First-principles data

Q: What does PBE+U give for Ca₃InMnO₆ in C2/c?
A: The unit-cell volume is 564.1 Å³ and the number of atoms in the cell is 44.

Task: estimate the r²SCAN+rVV10 result for MgAlInPbO₆ in R3.
Answer: unit-cell volume (hexagonal axes, Z = 3) 338.9 Å³

Q: What does PBEsol give for NbMo₅ in P2/m?
A: The unit-cell volume is 93.87 Å³, the number of atoms in the cell is 6 and the volume per atom is 15.65 Å³.

Task: estimate the SevenNet-0 (machine-learned potential) result for HZO (HfZrO₄) in P4̄m2.
Answer: unit-cell volume 68.96 Å³ and number of atoms in the cell 6